r2SCAN+U+rVV10 predicts that Bi2CoO7S (space group Pbcm) has a mean field temperature of 71 K, a Curie Weiss temperature of -98 K, a magnon bandwidth of 9.8 meV and a fastest magnon speed of 3.5 km/s. r2SCAN+rVV10 with HSE06 band edges gives Te vacancy in CdZn4Te4Se (space group Imm2) (site 4d at 0 0.1 0.28) a transition level above valence band (+2/0) of 0.72 eV, a transition level below conduction band (+2/0) of 1.31 eV, a transition level above valence band (0/-2) of 1.59 eV and a transition level below conduction band (0/-2) of 0.43 eV.